{"compound": "ordered Ba0.5Ca2.5As2", "space_group": "#12", "method": "r2SCAN+rVV10", "volume [A^3/atom]": 30.7}
{"compound": "TiCo3", "system": "(0001) film, thickness t ≈ 8 Å", "method": "WC", "net magnetic moment μ [μB per atom]": 0.72}
{"compound": "Sr6ZnNb2O12", "space_group": "#12", "method": "DFT (r2SCAN)", "remark": "has imaginary modes; without LO-TO splitting", "ω_max(Γ) [1/cm]": 847}
{"compound": "Rb2RuO4 (1 0 1) surface", "space_group": "#62", "system": "half a plane of O termination above half a plane of O and RuO2, from the bulk band edges", "method": "hybrid DFT (HSE06)", "VBM depth below vacuum [eV]": 5.83}
{"compound": "PdAl2", "space_group": "#189", "method": "DFT-PBEsol", "volume [A^3/atom]": 15.0}
{"compound": "Cr2B3", "space_group": "Cmcm", "method": "optPBE-vdW", "remark": "doubtful: it includes the strain energy of another functional's geometry", "enthalpy of formation [eV per atom]": -0.38}
{"compound": "ordered Hg0.5Cd0.5Te", "space_group": "#8", "method": "GW (G₀W₀@r2SCAN)", "calculated Eg [eV]": 0.68}
{"compound": "Zn3TeSe2", "space_group": "Cc", "system": "Si on Se's site", "method": "the study of a defect (r2SCAN+rVV10, along one configuration coordinate)", "full width at half-maximum (FWHM) of the defect-related PL band at room temperature [eV]": 0.25, "Huang-Rhys factor of the defect": 8.2}
{"compound": "RbHB2P2O9", "space_group": "P21/c", "system": "at 300 K", "method": "DFT (r2SCAN)", "phonon frequency at which cumulative κ_lat reaches 50% of the total [1/cm]": 144, "phonon frequency at which cumulative κ_lat reaches 90% of the total [1/cm]": 505}
{"compound": "Na3Zn4F12", "space_group": "Im-3", "method": "DFT (r2SCAN)", "average Bader volume of Na [Å³]": 8.3, "average Bader volume of Zn [Å³]": 8.0, "average Bader volume of F [Å³]": 14.1}
{"compound": "La2Cu3AuGe4", "space_group": "#115", "method": "DFT (r2SCAN)", "average Bader charge of La [e]": 1.56, "average Bader charge of Cu [e]": -0.23, "average Bader charge of Au [e]": -0.88, "average Bader charge of Ge [e]": -0.39}
{"compound": "Pb3CdS4", "space_group": "Pmmm", "method": "AM05", "volume [A^3/atom]": 24.3}
{"compound": "Ca3CuAl3Ge2", "space_group": "P-62m", "method": "DFT (r2SCAN)", "ρ × λ (worst axis) [×10⁻¹⁶ Ω m²]": 40.2}
{"compound": "ZnMn2GaO6", "space_group": "#1", "system": "T/K = 600", "method": "r2SCAN+U", "phonon frequency at 50% of cumulative κ_lat (grain size 100 nm) [1/cm]": 84, "phonon frequency at 90% of cumulative κ_lat (grain size 100 nm) [1/cm]": 242}
{"compound": "Ba2FeRuO6", "space_group": "Fm-3m", "system": "at 600 K", "method": "r2SCAN+U", "lattice thermal conductivity [W m⁻¹ K⁻¹]": 3.0, "isotopically pure lattice thermal conductivity [W m⁻¹ K⁻¹]": 3.0, "lattice thermal conductivity at a grain size of 100 nm [W m⁻¹ K⁻¹]": 2.6, "lattice thermal diffusivity (D_lat) [mm²/s]": 1.0, "constant-volume heat capacity [MJ/(m³ K)]": 3.04, "heat-capacity-weighted relative anharmonic linewidth (% of phonon frequency)": 6.2}
{"compound": "MoCrMnGa", "space_group": "#216", "method": "DFT (r2SCAN)", "L* value": 77, "a* value": 2, "CIELAB yellow-blue coordinate b*": 0.00, "CIE 1976 a,b chroma": 2}
{"compound": "KBa4Sb3O (1 1 2) surface", "space_group": "#140", "method": "r2SCAN+rVV10", "surface formation energy [J/m^2]": 0.52}
{"compound": "Cu2Ga2TeS3", "space_group": "#5", "system": "T/K = 600", "method": "DFT (r2SCAN)", "phonon frequency at which cumulative κ_lat reaches 50% of the total [1/cm]": 36, "phonon frequency at which cumulative κ_lat reaches 90% of the total [1/cm]": 61}
{"compound": "Eu4Hf13N21", "space_group": "#12", "method": "DFT (r2SCAN)", "calculated Eg [eV]": 0.00}
{"compound": "YBi2", "space_group": "#140", "method": "r2SCAN+rVV10", "bare intraband plasma frequency ħω_p [eV]": 5.21, "smallest principal Drude plasma energy ħω_p [eV]": 1.10, "first (lowest) plasmon energy [eV]": 14.02, "solar energy absorption of an opaque layer [%]": 44, "T_lum (film thickness 10 nm) [%]": 26, "hyperbolic bandwidth [eV]": 0.76}
{"compound": "Zr3Rh2In3", "space_group": "#189", "method": "DFT (r2SCAN)", "shear modulus [GPa]": 59.7, "Young's modulus [GPa]": 155, "Poisson ratio (ν)": 0.30, "theoretical density [g/cm^3]": 8.54, "bulk modulus −V(∂P/∂V) [GPa]": 127, "universal elastic anisotropy index": 0.09}
{"compound": "Sr3YO4", "space_group": "P2/c", "method": "r2SCAN+rVV10", "minimum plasma energy over polarizations [eV]": 3.60, "ratio of the second-largest to the largest principal plasma energy": 0.92, "integrated solar absorptance A_sol of an optically flat surface [%]": 41, "visible light transmission (VLT) at 10 nm film thickness [%]": 97, "plasmonic FOM (−Re ε/Im ε) at 633 nm": 2.34, "reflectivity R(λ = 633 nm) [%]": 67}
{"compound": "Mg3CuAg2In3", "space_group": "P-62m", "method": "DFT (r2SCAN)", "Vzz(Mg) [×10²¹ V/m²]": 0.30, "quadrupole asymmetry parameter for magnesium": 0.96, "size of the Mg NMR quadrupolar coupling CQ [MHz]": 1.45, "Mg NQR frequency ν_NQR (highest line) [MHz]": 0.386, "Vzz(Cu) [×10²¹ V/m²]": 1.98, "quadrupole asymmetry parameter for copper": 0.00}
{"compound": "CaZn2As2", "space_group": "#164", "method": "evGW0", "calculated Eg [eV]": 1.55}
{"compound": "Si7C5", "space_group": "#6", "system": "neutral carbon vacancy (V_C) (site 1 of 5), 48-atom simulation cell", "method": "DFT (r2SCAN)", "max. displacement of host atoms [Å]": 1.166}
{"compound": "AgCuNi2F8", "space_group": "#65", "method": "r2SCAN+U", "Vzz(Ni) [×10²¹ V/m²]": -2.37, "quadrupole asymmetry parameter for nickel": 0.16, "size of the Ni NMR quadrupolar coupling CQ [MHz]": 9.29, "Ni NQR frequency ν_NQR (highest line) [MHz]": 4.66}
{"compound": "NbP2S6", "space_group": "P1", "system": "at 300 K", "method": "r2SCAN+rVV10", "lattice thermal conductivity [W m⁻¹ K⁻¹]": 3.9, "isotopically pure lattice thermal conductivity [W m⁻¹ K⁻¹]": 3.9, "lattice thermal conductivity at a grain size of 100 nm [W m⁻¹ K⁻¹]": 2.5, "lattice thermal diffusivity (D_lat) [mm²/s]": 2.5, "constant-volume heat capacity [MJ/(m³ K)]": 1.58, "heat-capacity-weighted relative anharmonic linewidth (% of phonon frequency)": 1.5}
{"compound": "Sr2FeSnO6", "space_group": "#123", "method": "r2SCAN+U", "imaginary part of the dielectric constant due to interband transitions at 3 eV": 4.4, "imaginary part of the dielectric constant due to interband transitions at 5 eV": 1.1}
{"compound": "La3YAl4", "space_group": "P4/mmm", "method": "DFT (r2SCAN)", "shear modulus [GPa]": 32.8, "Young's modulus [GPa]": 81.8, "Poisson ratio (ν)": 0.25, "theoretical density [g/cm^3]": 4.79, "bulk modulus −V(∂P/∂V) [GPa]": 54.2, "universal elastic anisotropy index": 2.3}
{"compound": "BaMnFeF7", "space_group": "#15", "method": "r2SCAN+U", "mh* (∥ c) [mₑ]": 9.7, "effective mass of holes in the b direction [mₑ]": 29}
{"compound": "K2AgF4", "space_group": "#14", "method": "DFT (r2SCAN)", "one-dimensional rms displacement of K atoms at 0 K [Å]": 0.060, "one-dimensional rms displacement of Ag atoms at 0 K [Å]": 0.043, "one-dimensional rms displacement of F atoms at 0 K [Å]": 0.071}
{"compound": "ordered MoSe0.5S1.5", "space_group": "#156", "system": "self-trapped electron", "method": "r2SCAN+rVV10", "remark": "no self-trapped carrier was found", "EST [eV]": 0.00}